First-principles data

crystal & space group & functional & ΔEf [eV per atom] & measured \\
\hline
tetragonal Pd3Sc2Y & P4/mmm & DFT-r2SCAN & -0.90 & - \\
tetragonal Al8Fe4Sc & I4/mmm & DFT-r2SCAN & -0.37 & - \\
monoclinic GeIr2Na2S6 & C2/m & DFT-r2SCAN & -0.80 & - \\
orthorhombic Cu2S4SnTl2 & Ibam & r2SCAN0 & -0.49 & - \\
rhombohedral Co9V2W & R3m & DFT-r2SCAN & 0.01 & - \\
alpha-MgPd3 & - & DFT-r2SCAN & -0.47 & - \\
monoclinic AgBiIn2NiSb & C2 & DFT-r2SCAN & 0.11 & - \\
hexagonal GeMnTa & P-62m & DFT-r2SCAN & -0.34 & - \\
rhombohedral Ge5ITe4 & R-3m & r2SCAN+rVV10 & 0.04 & - \\
tetragonal AgMg2Y3 & P4/mmm & DFT-r2SCAN & -0.18 & - \\
CsK2NpCl6 & P21/c & r2SCAN+U & -2.32 & - \\
PuH3 & P63/mmc & DFT-r2SCAN & -0.61 & PuH3 (phase not stated): formation enthalpy = -33 kcal/mol, or -0.358 eV/atom (298 K) \\
orthorhombic InSrZn2 & Pmma & DFT-r2SCAN & -0.35 & - \\
cubic Cl6CuFeK2 & Fm-3m & r2SCAN+U & -1.46 & - \\
rhombohedral Np3O12PaTl4 & R-3 & r2SCAN+U & -2.64 & - \\
cubic CaCuH6Ti & F-43m & PET-OMat-S (machine-learned potential) & -0.06 & - \\